Computed values

formula  case  method  E$_{vac}$ − E$_{CBM}$ [eV]
zircon-type HoAsO$_{4}$  (110) surface plane, 5.0 Å film  PBEsol  6.1